First-principles data

1. LiCrPO₅H (P1̄): r2SCAN+U E_hull 0.0 meV per atom, crystallographic density D_x 3.33 g/cm3
2. Al₅Mg₇Ca (Imm2): r²SCAN volume-normalized absorption cross section of a small nanosphere in water (400–700 nm) 8.2 μm²/μm³, volume-normalized absorption cross section of a small nanosphere in water (700–1350 nm) 2.0 μm²/μm³
3. PuCdCl₆ (C2/m): r2SCAN+rVV10 site-resolved magnetic moment (Pu) 3.86 μB
4. Mo2N (Pbcn): r²SCAN color coordinate L* 80, a* (CIELAB colour) 2, yellowness (b*) 2, C* value in CIELAB color space 3